{"compound": "Nd2W2O7(TeO3)2", "space_group": "P-1", "method": "r2SCAN shifted to the HSE06 gap", "remark": "4f levels left out", "onset of direct absorption at 1 per μm [eV]": 4.69, "calculated onset above band gap [eV]": 0.12, "onset of direct absorption at 10 per μm [eV]": 4.97, "direct absorption at 589 nm [per μm]": 0.00, "efficiency of an ideal solar cell 0.5 μm thick by direct absorption [%]": 0.0}